Computed values

At the DFT-PBEsol level, RuNiSi4 (R-3m) shows a unit cell volume (hexagonal axes) of 250.3 Å³ and a number of formula units Z of 3. At the DFT-r2SCAN level, BaIrPdIn2 (P4/nmm) shows a unit cell volume of 241.4 Å³ and a number of atoms in the cell of 10. At the DFT-PBEsol level, MgSbS2Cl (C2/m) shows a unit cell volume (Z = 4) of 438.3 Å³. According to r2SCAN+rVV10, B2 FeCo has a unit cell volume (Z = 1) of 22.64 Å³ and a volume per atom of 11.32 Å³. According to PET-OMat-S (machine-learned potential), TaCo2 (Fd-3m) has a unit cell volume of 303.1 Å³ and a number of formula units Z of 8. At the r2SCAN+rVV10 level, Rb2CdF4 (I4/mmm, no. 139) shows a unit cell volume of 265.0 Å³, a number of atoms in the cell of 14 and a volume per atom of 18.93 Å³. At the GFN1-xTB (tight binding) level, In7P6Sb (R3m, no. 160) shows a unit cell volume (hexagonal axes) of 1155 Å³ and a number of atoms in the cell of 42. According to DFT-r2SCAN, Co4BeSi8 (Pm-3m, no. 221) has a unit cell volume of 153.0 Å³ and a number of formula units Z of 1. At the MACE-MPA-0 (machine-learned potential) level, scotlandite (lead(II) sulfite) shows a unit cell volume of 157.5 Å³, a number of atoms in the cell of 10 and a volume per atom of 15.75 Å³. According to PW91, Zn2SSe (P4/mmm) has a unit cell volume of 73.50 Å³ and a number of formula units Z of 1. According to DFT-PBEsol, Yb2Co3NiSi4 (C222, no. 21) has a unit cell volume (20 atoms) of 281.9 Å³. At the DFT (LDA) level, Bi3Sb2Te (P-3m1, no. 164) shows a unit cell volume (6 atoms) of 187.2 Å³ and a volume per atom of 31.20 Å³. According to rev-vdW-DF2, carbon diselenide (R-3c, no. 167) has a unit cell volume (hexagonal axes) of 2078 Å³ and a number of formula units Z of 24. At the DFT (LDA) level, Mg2HgZn3Te6 (P3m1, no. 156) shows a unit cell volume (12 atoms) of 364.6 Å³ and a volume per atom of 30.38 Å³. At the DFT-PBEsol level, Ba3SrN4Cl2 (P1, no. 1) shows a unit cell volume of 217.6 Å³, a number of formula units Z of 1 and a volume per atom of 21.76 Å³. At the DFT-HSE06 level, Ga5Al6SbAs10 (Imm2, no. 44) shows a unit cell volume (Z = 2) of 1031 Å³ and a volume per atom of 23.44 Å³. At the DFT-r2SCAN level, NaMnGe (P4/nmm, no. 129) shows a unit cell volume of 130.4 Å³ and a number of formula units Z of 2. At the DFT-PBE level, Co2Al5 (P63/mmc) shows a unit cell volume (Z = 4) of 386.9 Å³. At the DFT-PBEsol level, Pb6S2SeTe3 (Pmmm) shows a unit cell volume of 362.4 Å³ and a number of atoms in the cell of 12. At the PET-OMat-S (machine-learned potential) level, Fe5Pt4Pd (P2/m, no. 10) shows a unit cell volume of 129.7 Å³ and a number of formula units Z of 1. At the DFT-PBEsol level, Nb5MoSn2 (P-4m2) shows a unit cell volume (8 atoms) of 142.2 Å³. At the DFT-PBEsol level, LaBe2H7 (Cm) shows a unit cell volume of 166.8 Å³ and a number of formula units Z of 2. According to DFT-r2SCAN, MgCu2In2S5 (Cc, no. 9) has a unit cell volume (Z = 4) of 859.6 Å³. According to MACE-MPA-0+D3(BJ) (machine-learned potential), LuYO3 (C2/m, no. 12) has a unit cell volume (Z = 4) of 260.6 Å³.